DFT results

crystal  symmetry  method  spin contribution to the Gd magnetic moment [μB]
gadolinium silver germanide GdAgGe  No. 189  RPBE  6.98